DFT results

With r2SCAN+rVV10, we obtain for tetragonal Y4SiSb2 (I-42d) a formation energy relative to the convex hull of 44 meV atom⁻¹, a cohesive energy (E_coh) of 5.05 eV per atom, a density of states at the Fermi energy of 0.54 per eV per atom, a γ_band of 8.96 mJ/(mol K²), a mass density of 5.61 g/cc and a ΔH_f (incl. SOC) of -1.086 eV per atom.

Calculations on tetragonal NiMoSi2 (P4/nmm) with DFT-PBEsol yield a min. optical phonon freq. at Γ (imag. as negative) of 146.7 1/cm, a mean coefficient of linear thermal expansion at T = 300 K of 6.616 ×10⁻⁶ K⁻¹, a heat-capacity-weighted average of the mode Grüneisen parameters at 300 K of 1.502, a C_p at 300 K of 86.04 J/(mol K) and an entropy at 298.15 K of 86.92 J/(mol K).

Calculations on La8RuGe2 (C2/m) with DFT-r2SCAN yield a formation energy relative to the convex hull of 94 meV atom⁻¹, a cohesive energy (E_coh) of 4.57 eV per atom, a density of states at the Fermi energy of 0.92 per eV per atom, a γ_band of 23.9 mJ/(mol K²) and a mass density of 6.53 g/cc.

Calculations on monoclinic Sc6Si2BiSe3 (C2/m) with DFT-r2SCAN yield a formation energy relative to the convex hull of 57 meV atom⁻¹, a cohesive energy (E_coh) of 4.93 eV per atom, a density of states at the Fermi energy of 0.24 per eV per atom, a γ_band of 6.7 mJ/(mol K²), a mass density of 4.91 g/cc and a ΔH_f (incl. SOC) of -1.313 eV per atom.

With DFT-r2SCAN, we obtain for orthorhombic In9Ni4Ce11 (Cmmm) a cohesive energy (E_coh) of 4.01 eV per atom, a density of states at the Fermi energy of 1.09 per eV per atom, a γ_band of 61.7 mJ/(mol K²) and a mass density of 7.54 g/cc.

With DFT-r2SCAN, we obtain for trigonal AmLi3Sb2 (P-3m1) a C_V,m at 50 K of 49.8 J/(mol K), a C_V,m at 100 K of 88.2 J/(mol K), a C_V,m at 200 K of 124.2 J/(mol K), a C_V,m at 298 K of 136.8 J/(mol K), a C_V,m at 600 K of 146.4 J/(mol K) and a C_V,m at 1000 K of 148.2 J/(mol K).

With r2SCAN+U, we obtain for orthorhombic IrFeSr4O8 (Cmmm) a formation energy relative to the convex hull of 0.0 meV atom⁻¹, a density of states at the Fermi energy of 0.39 per eV per atom, a γ_band of 12.9 mJ/(mol K²) and a mass density of 6.23 g/cc.

With DFT-r2SCAN, we obtain for tetragonal Mn4WTa5 (P4/mmm) a formation energy relative to the convex hull of 41 meV atom⁻¹, a cohesive energy (E_coh) of 6.15 eV per atom, a density of states at the Fermi energy of 0.51 per eV per atom, a γ_band of 12.1 mJ/(mol K²), a mass density of 14.76 g/cc and a ΔH_f (incl. SOC) of -0.097 eV per atom.

With PBEsol+DMFT, we obtain for hexagonal Cu15Co (P-6m2) an electronic specific-heat coefficient γ of 30.58 mJ/(mol K²).

With r2SCAN+rVV10, we obtain for Ba3La3YTe8 (R-3m) a formation energy relative to the convex hull of 41 meV atom⁻¹, a cohesive energy (E_coh) of 4.82 eV per atom, a density of states at the Fermi energy of 0.36 per eV per atom, a γ_band of 12.6 mJ/(mol K²), a mass density of 5.45 g/cc and a ΔH_f (incl. SOC) of -1.896 eV per atom.

Calculations on Cr3C (Pnma) with DFT-r2SCAN yield an entropy of lattice vibrations at 50 K of 1.6 J/(mol K), an entropy of lattice vibrations at 100 K of 13.6 J/(mol K), an entropy of lattice vibrations at 200 K of 47.2 J/(mol K), an entropy of lattice vibrations at 298 K of 76.4 J/(mol K), an entropy of lattice vibrations at 600 K of 138.4 J/(mol K) and an entropy of lattice vibrations at 1000 K of 187.2 J/(mol K).

With DFT-r2SCAN, we obtain for tetragonal CuNi2La5 (I4/mcm) a formation energy relative to the convex hull of 55 meV atom⁻¹, a cohesive energy (E_coh) of 4.25 eV per atom, a density of states at the Fermi energy of 0.87 per eV per atom, a γ_band of 16.40 mJ/(mol K²) and a mass density of 6.90 g/cc.